Simulation summary

At the r2SCAN level, TaWIr2 [Pmma] shows a DOS at E_F with SOC of 0.57 per eV per atom and a cohesion energy calculated with SO coupling of 7.46 eV per atom.
At the r2SCAN level, V2Co3Ir3 [Pmmm] shows a DOS at E_F with SOC of 0.49 per eV per atom and a cohesion energy calculated with SO coupling of 5.58 eV per atom.
At the r2SCAN level, Ir2PdZn9 [P4/mmm] shows a DOS at E_F with SOC of 0.35 per eV per atom.
According to r2SCAN, PdPtZn [I4mm] has a DOS at E_F with SOC of 0.36 per eV per atom.
At the r2SCAN level, CaPtGe [P21/c] shows a DOS at E_F with SOC of 0.20 per eV per atom.
At the r²SCAN+rVV10 level, La6Sb3AsSe2 [C2/m] shows a DOS at E_F with SOC of 0.35 per eV per atom.
At the r2SCAN level, Hf4FeIr3 [I4/mmm] shows a DOS at E_F with SOC of 0.52 per eV per atom and a cohesion energy calculated with SO coupling of 6.80 eV per atom.
According to r2SCAN, Ba2Au3In6 [P-62m] has a DOS at E_F with SOC of 0.45 per eV per atom.
According to r2SCAN, Ni2Au2Zn3 [C2/m] has a DOS at E_F with SOC of 0.45 per eV per atom.
At the r²SCAN+rVV10 level, Ta2Te3S [P-1] shows a DOS at E_F with SOC of 0.37 per eV per atom.
According to r²SCAN+rVV10, Ag2SbCl8 [C2/m] has a DOS at E_F with SOC of 0.15 per eV per atom.
According to r²SCAN+rVV10, Sn2SbSe [P4/mmm] has a DOS at E_F with SOC of 0.39 per eV per atom.
At the r²SCAN+rVV10 level, Hg6As2Br2Cl [P-1] shows a DOS at E_F with SOC of 0.10 per eV per atom.
At the r²SCAN+rVV10 level, In3Bi [P4/mmm] shows a DOS at E_F with SOC of 0.55 per eV per atom.
At the r2SCAN level, Ca3Au2Zn [P4/mmm] shows a DOS at E_F with SOC of 0.53 per eV per atom.
According to r2SCAN, Y6Zn2Sb [Immm] has a DOS at E_F with SOC of 0.60 per eV per atom.